Computed values

- Ag(100)/1L-WS₂ contact: r²SCAN+rVV10 with HSE06 band edges (remark: this method failed a lab check: a barrier's change between two contacts, against spectra) electron injection barrier 0.508 eV, hole injection barrier 1.558 eV
- orthorhombic Ir₂Si(010)/tetragonal CdZnTe₂(100) [zincblende (110)] stack: r²SCAN+rVV10 with HSE06 band edges (remark: this method failed a lab check: a barrier's change between two metals on one substrate) electron injection barrier 0.32 eV, hole injection barrier 1.21 eV
- monolayer PtSe2 on W(110): r²SCAN+rVV10 with HSE06 band edges (remark: the sheet didn't stay whole; this method failed a lab check: a barrier's change between two contacts, against spectra) electron injection barrier 1.18 eV, hole injection barrier 0.561 eV
- Fm-3m ScSb(100) on 4H SiC(10-10): r²SCAN+rVV10 with HSE06 band edges (remark: this method failed a lab check: a barrier's change between two metals on one substrate) electron injection barrier 1.56 eV, hole injection barrier 1.58 eV
- orthorhombic AuSn₄(010)/cubic GaP(110) stack: r²SCAN+rVV10 with HSE06 band edges (remark: this method failed a lab check: a barrier's change between two metals on one substrate) electron injection barrier 1.39 eV, hole injection barrier 0.82 eV
- tetragonal NbAs(001)/monoclinic TiS₃(001) stack: r²SCAN+rVV10 with HSE06 band edges (remark: this method failed a lab check: a barrier's change between two metals on one substrate) electron injection barrier 0.130 eV, hole injection barrier 0.957 eV
- tetragonal MnPt(110)/cubic CdTe(110) stack: r²SCAN+rVV10 with HSE06 band edges (remark: this method failed a lab check: a barrier's change between two metals on one substrate) electron injection barrier -0.0311 eV, hole injection barrier 1.32 eV
- P63/mmc Hf(0001) on Ia-3 Dy2O3(110): r²SCAN+rVV10 with HSE06 band edges (remark: this method failed a lab check: a barrier's change between two metals on one substrate; 4f levels left out) electron injection barrier 1.11 eV, hole injection barrier 4.38 eV
- Fm-3m Pt(110) on F-43m ZnS(110): r²SCAN+rVV10 with HSE06 band edges (remark: this method failed a lab check: a barrier's change between two metals on one substrate) electron injection barrier 1.30 eV, hole injection barrier 2.11 eV [experimental value: Pt on ZnS: Schottky barrier for electrons = 1.84 eV (300 K, n-type)]
- S_C at the Mo(110)/4H-SiC(0001) interface, sheet concentration of 1.22×10¹⁴ atoms/cm²: r2SCAN (remark: the cell has a built-in field; a lone dopant may differ; an idealized interface; this method failed its lab check on Si and Ge) Φ_Bn 1.45 eV, hole Schottky barrier height 1.15 eV
- YPd3 on ZnO(10-10): r²SCAN with HSE06 band edges (remark: this method failed its lab check) electron injection barrier -0.13 eV, hole injection barrier 2.63 eV
- hexagonal Mo₂GaC(0001)/tetragonal Si₃Ge(112) [diamond structure (110)] stack: r²SCAN+rVV10 with HSE06 band edges (remark: this method failed a lab check: a barrier's change between two metals on one substrate) electron injection barrier 0.282 eV, hole injection barrier 0.543 eV